First-principles data

At the GFN1-xTB (tight binding) level, Al2 As3 In1 (I-4m2, #119) (remark: doubtful: it relaxed to a cell whose proportions differ from the given one's by over 8%) shows a unit cell volume (Z = 2) of 275.4 Å³.
At the GGA-PBE level, Ga2 Li1 Pt1 (Fm-3m, #225) shows a unit cell volume (Z = 4) of 236.8 Å³.
According to BLYP, CsCl-type TiZn has a unit cell volume (Z = 1) of 31.73 Å³.
According to HSE, Fe1 Na1 O3 (R-3, #148) has a unit cell volume (hexagonal axes) of 333.4 Å³ and a number of atoms in the cell of 30.